According to evGW@r²SCAN, GeSe<sub>2</sub> (germanium diselenide) in I-42d has a calculated energy gap of 3.36 eV. In the lab, GeSe2 (amorphous) shows an optical gap of 2.2 eV (optical absorption).